Simulation summary

HfS₈Si₂Ti (space group I4̄m2), uniaxial strain ε = -1.5% along [100]; PBEsol; minimum optical phonon frequency ω_min at the Γ point (imaginary modes negative) -61.40 cm⁻¹